DFT results

## HfAuGa (P-6m2, No. 187), hole carriers
r2SCAN + SOC results
remark: The undoped crystal's own electrons and holes change the coefficient by 10 μV/K or more up to 10²¹ per cm³ at 300 K, up to 10²¹ at 600 K and up to 10²¹ at 900 K, and the second set's often at heavier doping and lower temperature too. Those values, of which some even have their sign reversed, hang on the overlap, and on giving electrons and holes the same relaxation time. HSE06 gives these bands no gap
peak relaxation-time-normalized power factor at 900 K: 0.050 ×10¹⁰ W/(m K² s)

## Sc2Ir4GaAl (P4/mmm)
r2SCAN results
K_0: 212 GPa